DFT results

Compound & Space group & Method & Result & observed \\
\hline
CuS₃ScSn & Cmcm, orthorhombic & r2SCAN shifted to the HSE06 gap & index of refraction along a at a wavelength of 589 nm 3.72; refractive index n_b at 589 nm 3.61; index of refraction along c at a wavelength of 589 nm 3.64 & - \\
CsO₈PdS₂ & P-1, triclinic & r2SCAN shifted to the HSE06 gap & index of refraction along a at a wavelength of 589 nm 0.52; RI at 589 nm (vibration direction 28° from b) 1.60; refractive index n for 589 nm light polarised at 12° to the c axis 2.54 & - \\
Ba₂InS₆U & P2₁/c, monoclinic & r2SCAN+rVV10 shifted to the HSE06 gap & refractive index n for 589 nm light polarised at 17° to the c axis 2.62; refractive index n_b at 589 nm 2.63; n(589 nm) at 52° from the a axis 2.64 & - \\
stolzite (PWO) & - & r2SCAN shifted to the HSE06 gap & ordinary refractive index at 589 nm 2.25; index of refraction along c at a wavelength of 589 nm 2.18 & refractive index = 2.269 (stolzite, at 589 nm, in the basal plane), refractive index = 2.182 (stolzite, single crystal, at 589 nm, along c, 298 K) \\
Pa₂PbPd₂S₆ & P-1, triclinic & r2SCAN shifted to the HSE06 gap & RI at 589 nm (vibration direction 61° from b) 3.42; refractive index n for 589 nm light polarised at 23° to the c axis 3.95; n(589 nm) at 35° from the a axis 3.78 & - \\
C4H3BrN2O & P21/c & r2SCAN+rVV10 shifted to the HSE06 gap & n(589 nm) at 36° from the a axis 1.58; refractive index n for 589 nm light polarised at 51° to the c axis 1.96; refractive index n_b at 589 nm 2.17 & - \\
NaNbSe₄Tl₂ & I-4, tetragonal & r2SCAN+rVV10 shifted to the HSE06 gap & ordinary refractive index at 589 nm 3.00; index of refraction along c at a wavelength of 589 nm 2.95 & - \\
PuSe₄SrTl₂ & P2/m, monoclinic & r2SCAN+rVV10 shifted to the HSE06 gap & n(589 nm) at 35° from the a axis 2.41; refractive index n for 589 nm light polarised at 53° to the c axis 2.64; refractive index n_b at 589 nm 2.98 & - \\